Simulation summary

ZrCoGeH [P4/nmm] was studied in r2SCAN, where its magnetic moment per atom equals 0.00 μB/atom.

Within r2SCAN, CaPb$_2$GeS$_4$ [R$\bar{3}$m, #166] is found to have a magnetic moment per atom of 0.00 μB/atom.

Within r2SCAN, Sr$_2$SiS$_4$ [Fd$\bar{3}$m, #227] is found to have a magnetic moment per atom of 0.00 μB/atom.

ReMn$_3$ [Pm$\bar{3}$n, #223] was studied in PBE, where its magnetic moment per atom equals 0.00 μB/atom.